Computed values

[at 0 K, r2SCAN] Li₂CaMgP₂ (P3m1): largest clamped Pockels coefficient r = 1.71 pm/V, largest clamped n³r = 34.1 pm/V, largest clamped n³r over the permittivity along the field = 1.83 pm/V
[at 0 K, r2SCAN] GaAl2N3 (Cm): largest clamped Pockels coefficient r = 1.65 pm/V, largest clamped n³r over the permittivity along the field = 1.76 pm/V, clamped n³r in the best direction = 16.7 pm/V